{"compound": "Zr2Sn2FeNi", "space_group": "P4212", "method": "PBEsol", "unit cell volume [Å³]": 208.1, "number of formula units Z": 2}
{"compound": "Ba2UZnO6", "space_group": "Fm-3m", "method": "r2SCAN+rVV10", "unit cell volume (40 atoms) [Å³]": 585.1}
{"compound": "HfTiN2O", "space_group": "I4mm", "method": "PBEsol", "unit cell volume [Å³]": 155.8, "number of atoms in the cell": 10}
{"compound": "Sn2TeS2Se", "space_group": "Cm", "method": "PBE+D3(BJ)", "unit cell volume [Å³]": 304.3, "number of atoms in the cell": 12, "volume per atom [Å³]": 25.36}
{"compound": "Tc3Co4Ge", "space_group": "I4/mmm", "method": "r²SCAN", "unit cell volume [Å³]": 200.5, "number of formula units Z": 2}
{"compound": "BaNi2GeP", "space_group": "P4/nmm", "method": "r²SCAN", "unit cell volume [Å³]": 193.8, "number of formula units Z": 2, "volume per atom [Å³]": 19.38}
{"compound": "BiAsTe", "space_group": "Pnma", "method": "PET-MAD-S 1.6 (machine-learned potential)", "unit cell volume [Å³]": 378.2, "number of atoms in the cell": 12}
{"compound": "Hf4Ta3MoGe4", "space_group": "Pm", "method": "MACE-MPA-0 (machine-learned potential)", "unit cell volume [Å³]": 213.4, "number of formula units Z": 1}
{"compound": "PbSnSSe", "space_group": "P2/m", "method": "PET-OMAD-S (machine-learned potential)", "unit cell volume (8 atoms) [Å³]": 208.5}
{"compound": "orthorhombic potassium calcium trifluoride", "space_group": "Pnma", "method": "r²SCAN", "unit cell volume [Å³]": 330.2, "number of formula units Z": 4}
{"compound": "ZnSb2O4", "space_group": "P42/mbc", "method": "r2SCAN+rVV10", "unit cell volume (28 atoms) [Å³]": 425.3}
{"compound": "Sc2GaSi2", "space_group": "P4/mbm", "method": "r²SCAN", "unit cell volume (10 atoms) [Å³]": 173.1, "volume per atom [Å³]": 17.31}